1. double perovskite WCdBa2O6: PBEsol+D3(BJ) cell volume (Z = 4) 563.8 Å³, volume per atom 14.10 Å³
2. RuVNbC in P-6m2, no. 187: PBEsol cell volume 98.62 Å³, number of atoms in the cell 8